DFT results

| Crystal | Method | Interface energy [J/m²] |
|---|---|---|
| Mo3Si on ZnSe(001) | r²SCAN | 1.80 |